Calculated properties

K4O4Th (space group C2/m, monoclinic) by GGA-PBEsol → cell volume V 371.1 Å³, number of atoms in the cell 18
GaH5Sr (space group P21, monoclinic) by MACE-MPA-0+D3(BJ) (machine-learned potential) → unit-cell volume 172.0 Å³, number of formula units Z 2
Pd (space group Fm-3m, cubic) by GGA-PBE → volume of the conventional unit cell (4 atoms) 61.17 Å³
stannite-type CuInSe4Zn2 by HSE → unit cell volume 384.2 Å³, number of atoms in the cell 16